Calculated properties

Compound & Symmetry & System & Theory & Remark & Result & observed \\
\hline
barium tantalum vanadium sulfide (Ba$_2$TaVS$_6$) & C2/m, no. 12 & - & r2SCAN shifted to the HSE06 gap & - & zero-frequency electronic refractive index 2.97; ε$_∞$ 8.82; real refractive index (589 nm) 3.30; Δn(λ → ∞) 0.230; birefringence Δn at 589 nm 0.388; direct optical absorption onset E$_{onset}$ at 1 μm⁻¹ 1.53 eV & - \\
MgIr$_2$Sn$_2$ intermetallic & P$\bar{3}$m1, no. 164 & - & HSE06 & - & calculated electronic band gap 0.00 eV & - \\
La$_2$O$_2$(CO$_3$) (lanthanum oxycarbonate) & C2/c, no. 15 & holes & r2SCAN+SOC & - & thermopower at 900 K for a doping level of 1e+18 cm⁻³ 761 uV/K; thermopower at 900 K for a doping level of 1e+19 cm⁻³ 562 uV/K; thermopower at 900 K for a doping level of 1e+20 cm⁻³ 364 uV/K; thermopower at 900 K for a doping level of 1e+21 cm⁻³ 165 uV/K & - \\
Nb$_2$MoZn intermetallic & P4/mmm, no. 123 & -2.25% uniaxial strain along [110], other dimensions held & PBEsol & - & lowest zone-centre optic mode frequency (negative when imaginary) 139.2 cm-1 & - \\
C$_{13}$H$_{15}$O$_4$P & P2$_1$, no. 4 & - & r2SCAN+rVV10 & - & linear pressure coefficient of E$_g$ -84.0 meV/GPa; calculated band gap volume deformation potential 1.13 eV; calculated logarithmic volume derivative of the minimum direct bandgap 0.93 eV; bulk modulus of elasticity 13.5 GPa & - \\
alpha-tin monosulfide & - & - & r2SCAN & - & r2SCAN electron-phonon coupling constant λ at a doping of 0.05 electrons per atom 0.57; logarithmic moment ω$_{log}$ of the r2SCAN Eliashberg spectral function at a doping level of 0.05 e⁻/atom 11.3 meV; anisotropic T$_c$ at a doping of 0.05 electrons per atom (r2SCAN) 2.5 K; SC transition temperature (r2SCAN, electron-doped, 0.05 e⁻/atom) 2.3 K & - \\
strontium cobalt nitride (Sr$_5$Co$_2$N$_4$) & P4/ncc, no. 130 & - & r2SCAN & - & phonon free energy F$_{ph}$(50 K) 43 meV per atom; phonon free energy F$_{ph}$(100 K) 40 meV per atom; phonon free energy F$_{ph}$(200 K) 23 meV per atom; phonon free energy F$_{ph}$(298 K) -3 meV per atom; phonon free energy F$_{ph}$(600 K) -124 meV per atom; phonon free energy F$_{ph}$(1000 K) -342 meV per atom & - \\
barium silver germanide (BaAg$_4$Ge$_2$) & Cmmm, no. 65 & - & r2SCAN & - & Ge quadrupolar coupling constant C$_Q$ (absolute value) 42.9 MHz; highest pure quadrupole resonance frequency of germanium 7.15 MHz & - \\
In$_8$NP$_7$ & P$\bar{4}$m2, no. 115 & - & AM05 & doubtful: it includes the strain energy of another functional's geometry & formation energy per atom -0.14 eV per atom & - \\
indium silicon magnesium oxide glass (In$_{0.61}$Si$_{0.2}$Mg$_{0.19}$O$_{1.505}$) & - & - & r2SCAN+rVV10 & a learned potential made the glass & mean Z*_In 3.19 e; mean Z*_Mg 2.09 e; mean Z*_O -1.98 e; mean Z*_Si 3.18 e & - \\
Hg3ZnS4 & Pmn21 & - & r2SCAN's bands fitted to HSE06's (with spin-orbit coupling) & - & E$_{CBM}$ − E$_{VBM}$ of the bands used (HSE06+SOC) 1.08 eV & - \\
Hf$_2$In$_5$ intermetallic & P4/mbm, no. 127 & - & r2SCAN & - & dip position in the reflection spectrum 440 nm; minimum reflectance of the dip 51 % & - \\
B1 magnesium telluride & - & - & r2SCAN+rVV10 & - & density 4.84 g/cm^3; cohesive energy per atom 3.13 eV per atom & MgTe (phase not stated): cohesive energy = 132 kcal/mol, or 2.86 eV per atom (four-coordinate structure); MgTe (wurtzite, P63mc): density = 3.85 g/cm³ \\
rock-salt thorium monocarbide & - & - & SCAN & - & formation energy per atom -0.34 eV per atom & formation enthalpy = -126.4 kJ/mol (cubic, 298 K) \\
UPr$_3$O$_6$Cl$_3$ & P6$_3$/m, no. 176 & at 300 K & r2SCAN & - & 50% quantile of the κ$_L$-weighted phonon frequency distribution for a 100 nm grain size 55 cm-1; 90% quantile of the κ$_L$-weighted phonon frequency distribution for a 100 nm grain size 410 cm-1 & - \\
RaYbSi4N7 & P63mc & - & r2SCAN & - & effective mass of electrons 38.00 mₑ & - \\
Ti$_2$CSb & R$\bar{3}$m, no. 166 & - & r2SCAN & - & shortest Ti–C bond length 2.15 angstrom; shortest Ti–Sb bond length 2.96 angstrom & - \\
Nb$_2$LaRb$_2$O$_7$Cl & P4/mmm, no. 123 & - & r2SCAN & - & modulus of elasticity in shear 31.4 GPa; modulus of elasticity in tension 80.4 GPa; lateral contraction ratio ν 0.28; density 4.69 g/cm^3; bulk modulus of elasticity 57.5 GPa; A^U 3.8 & - \\
KICl2 & P21/c & - & r2SCAN+rVV10 shifted to the HSE06 gap & - & n (λ = 589 nm, E at 39° to a) 1.91; refractive index along the b axis at 589 nm 1.99; index of refraction at 589 nm for light polarized 22° from the c-axis 2.06 & - \\
SnGe4Si & P1 & neutral Ge-on-Si antisite (next to 2 Ge and 2 Sn), 24-atom cell, from the pure elements & r2SCAN & - & E$_f$ -0.10 eV & - \\
TiV6Al & Amm2 & - & r2SCAN & - & DOS(E$_F$) 0.73 per eV per atom & - \\
SrSn$_4$ intermetallic & Cmcm, no. 63 & (010) slab, a half layer of Sn termination above Sn & r2SCAN & - & outward shift δz of outer Sn atoms with respect to mid-slab -0.34 angstrom & - \\
MgHf$_2$Rh$_2$ intermetallic & P4/mbm, no. 127 & - & r2SCAN & - & bulk elastic modulus 143 GPa & - \\
copper tantalum sulfide (CuTaS$_3$) & Pnma, no. 62 & - & r2SCAN+rVV10 & - & modulus of elasticity in shear 29 GPa; modulus of elasticity in tension 74 GPa & - \\
InAsF$_6$ & R$\bar{3}$, no. 148 & - & r2SCAN & - & orientationally averaged effective hole mass (harmonic average) 4.166 mₑ & - \\
Ba$_2$P$_2$S$_6$ (barium hexathiohypodiphosphate) & P2$_1$/c, no. 14 & substitutional Br impurity at the S site, site 4e at 0.31 0.53 0.25 & r2SCAN+rVV10 with HSE06 band edges & - & 0–0 transition energy for electron capture starting from charge state +1 2.17 eV; Franck–Condon relaxation energy on electron trapping by the +1 charge state 1.12 eV; mean phonon energy ħω for electron capture at q = +1 26 meV; Huang–Rhys factor S (lower bound, electron capture, q = +1) 42.3; classical ΔE$_b$ for nonradiative electron capture at charge +1 0.25 eV; free-to-bound emission peak (radiative electron capture, initial q = +1) 1.05 eV & - \\
BF3 & P21/c & - & r2SCAN+SOC & - & valence-band spin splitting 0.00 meV; spin-splitting parameter α of the valence band 0.00 eV Å; magnitude of the conduction-band spin splitting 0.00 meV; k-linear conduction-band spin-splitting coefficient 0.00 eV Å & - \\
Au4InGaBi2 & P2/m & - & r2SCAN & - & reflectance at 450 nm 73 %; reflectance at 550 nm 73 %; reflectance at 633 nm 80 %; reflectance at 650 nm 81 % & - \\
K$_3$MoO$_7$P & C2/m, no. 12 & conduction electrons & r2SCAN+SOC & The electrons are so heavy that they may hop rather than move in bands, which the calculation assumes & thermopower at 300 K for a doping level of 1e+18 cm⁻³ -710 uV/K; thermopower at 300 K for a doping level of 1e+19 cm⁻³ -512 uV/K; thermopower at 300 K for a doping level of 1e+20 cm⁻³ -313 uV/K; thermopower at 300 K for a doping level of 1e+21 cm⁻³ -114 uV/K & - \\
NH4PO2F2 & Pnma & - & r2SCAN+rVV10 & - & electron effective mass m$_n$* (density of states) 0.55 mₑ; N$_c$ at 300 K 1e+19 cm⁻³; spacing of the two lowest CBs 1.93 eV; effective mass of holes 13 mₑ; hole density-of-states effective mass 14 mₑ; hole effective density of states (Nv) at 300 K 1.3e+21 cm⁻³ & - \\
lanthanum palladium tin silicide (La$_2$Pd$_4$Sn$_3$Si) & P$\bar{4}$m2, no. 115 & - & r2SCAN & - & bulk elastic modulus 105 GPa & - \\
Ti$_8$C$_4$ON$_3$ & R$\bar{3}$m, no. 166 & - & r2SCAN & - & formation energy per atom -1.62 eV per atom & - \\